LuFe3CoB (space group P6/mmm, no. 191) was studied in r²SCAN, where its cell volume equals 153.1 Å³ and its number of atoms in the cell equals 12.
Ti3SnO8 (space group C222, no. 21) was studied in PBE0, where its cell volume equals 285.9 Å³, its number of formula units Z equals 2 and its volume per atom equals 11.91 Å³.
Within PET-OMat-S (machine-learned potential), BaGaSnSb3 (space group P2_1/m, no. 11) is found to have a cell volume of 407.3 Å³ and a number of atoms in the cell of 12.
Hg3Zn2CdS3Se3 (space group P31m) was studied in PET-OMAD-S (machine-learned potential), where its cell volume equals 296.0 Å³ and its number of atoms in the cell equals 12.